First-principles data

Y2Se3 (Fddd)
functional: r2SCAN
volume of the unit cell (Z = 16): 2328 Å³

NiRhF6 (R-3)
functional: PET-OMat-S (machine-learned potential)
unit-cell volume (hexagonal axes, Z = 3): 303.1 Å³
volume per atom: 12.63 Å³